Crystal, Space group, Case, Functional, Remark, Result
intermetallic Zr5Ru6Sn, No. 71, -, r2SCAN, -, states at the Fermi level 0.14 per eV per atom
ErRh3Si2, P6/mmm, -, r2SCAN, 4f levels left out, calculated band gap 0.00 eV
Ag2InLaO2Se2, No. 99, -, PBEsol, -, volume 18.4 Å³ per atom
amorphous germanium-tellurium (20 at.% Ge and 80 at.% Te), -, -, HSE06, a learned potential made the glass, calculated gap without tail states 1.271 eV
FO10Rb2ScSi4, No. 87, -, r2SCAN, -, bulk over shear modulus 1.89; longitudinal sound speed 6.65 km/s; transverse sound speed 3.71 km/s; mean sound speed 4.13 km/s; Debye temperature 501 K; minimum lattice thermal conductivity 1.3 W/(m K)
F3O5V3, No. 9, -, r2SCAN+U, -, electron mass (at 14° from [10−1]) 1.7 m_e; electron mass (at 19° from [101]) 6.3 m_e
Bi8Cs4Mg3Mn4Sc, No. 131, -, r2SCAN, -, shear modulus 11 GPa; Young's modulus 27 GPa
LiPSe4Zn, No. 82, -, r2SCAN+rVV10 shifted to the HSE06 gap, -, refractive index at long wavelengths 2.39; electronic permittivity 5.73; refractive index at 589 nm 2.54; birefringence at long wavelengths 0.109; birefringence at 589 nm 0.115; Abbe number 12
CdHg2STe2, No. 36, p-type carriers, HSE06 + SOC, -, highest power factor over relaxation time (300 K) 5.0 ×10¹⁰ W/(m K² s); highest power factor over relaxation time (600 K) 14 ×10¹⁰ W/(m K² s); highest power factor over relaxation time (900 K) 23 ×10¹⁰ W/(m K² s)
BrF2GeTl, No. 2, "neutral point defect V_Br, 30-atom simulation cell, with respect to the elemental phases", r2SCAN, doubtful: it includes the strain energy of another functional's geometry, defect formation energy 3.01 eV
FeNi4Pt, C2/m, -, r2SCAN, -, states at Fermi level with spin-orbit coupling 0.62 per eV per atom; cohesive energy with spin-orbit coupling 4.81 eV/atom
Zr3TaN2, Cmcm, -, r2SCAN, -, mean ε2 of the transitions between bands from 800 to 2500 nm 23.3; mean absorption of a small sphere in water from 700 to 1350 nm 7.3 μm² per μm³; mean absorption of a small sphere in water from 400 to 700 nm 14.9 μm² per μm³